Simulation summary

CoSn2O6 in P-3m1
functional: r2SCAN+U+rVV10
unit cell volume (Z = 1): 107.1 Å³

MoCuZn2 in P4/mmm
functional: DFT (r2SCAN)
unit cell volume: 54.24 Å³
number of formula units Z: 1

TaMo2SnSe3S5 in P3m1
functional: PBE+D3(BJ)
unit cell volume (12 atoms): 236.7 Å³

B2 MgAg in Pm-3m
functional: DFT (LDA)
unit cell volume: 33.96 Å³
number of atoms in the cell: 2

ordered W0.5Mo0.5O3 in P21/m
functional: rev-vdW-DF2
unit cell volume: 203.9 Å³
number of atoms in the cell: 16
volume per atom: 12.74 Å³

MgScZr in I4mm
functional: hybrid DFT (HSE06)
unit cell volume: 141.4 Å³
number of atoms in the cell: 6
volume per atom: 23.57 Å³

Eu3Sb5O12 in I-43m
functional: DFT (PBEsol)
unit cell volume (Z = 4): 1272 Å³

Pb2ZnSnS4 in Pmm2
functional: BEEF-vdW
unit cell volume (Z = 1): 205.4 Å³

MgMn3F8 in Immm
functional: DFT (PBE)
unit cell volume (24 atoms): 310.8 Å³
volume per atom: 12.95 Å³

La2Pd4CuAl3 in P-4m2
functional: DFT (r2SCAN)
unit cell volume: 194.3 Å³
number of atoms in the cell: 10

AgZnGaF6 in P-31c
functional: DFT (r2SCAN)
unit cell volume (Z = 2): 244.6 Å³

AsAlN2 in P3m1
functional: SevenNet-l3i5 (machine-learned potential)
remark: doubtful: it relaxed to a cell whose proportions differ from the given one's by over 8%
unit cell volume: 51.30 Å³
number of atoms in the cell: 4
volume per atom: 12.82 Å³

Rb5In4I9 in P4/mmm
functional: r2SCAN+rVV10
unit cell volume: 702.7 Å³
number of formula units Z: 1

Cs2K3LiO2Te in P-4m2
functional: DFT (PBEsol)
unit cell volume (Z = 1): 287.2 Å³

PtPoI8 in C2
functional: r2SCAN+rVV10
unit cell volume (Z = 2): 782.2 Å³

Cs2TeBr4I2 in I4/mmm
functional: optPBE-vdW
unit cell volume (18 atoms): 740.5 Å³
volume per atom: 41.14 Å³

Rh5Pt in P4/mmm
functional: DFT (PBEsol)
unit cell volume (Z = 1): 82.53 Å³

Ga4Ge3SiSe4 in P-3m1
functional: r2SCAN+D4
unit cell volume: 572.9 Å³
number of formula units Z: 2
volume per atom: 23.87 Å³

SrGeO3 in P-1
functional: DFT (r2SCAN)
unit cell volume (Z = 12): 904.2 Å³

RbSc(SeO3)2 in P63mc
functional: B3LYP
unit cell volume: 357.4 Å³
number of formula units Z: 2

Zr3SSe5 in P31m
functional: rev-vdW-DF2
unit cell volume (Z = 1): 222.8 Å³

CdO in P63/m
functional: DFT (PBEsol)
unit cell volume: 236.3 Å³
number of atoms in the cell: 12
volume per atom: 19.69 Å³

SrGe3S4 in Pm
functional: DFT (r2SCAN)
unit cell volume: 179.2 Å³
number of formula units Z: 1

HfTi5Bi2 in P4/mmm
functional: DFT (r2SCAN)
unit cell volume: 156.4 Å³
number of formula units Z: 1
volume per atom: 19.55 Å³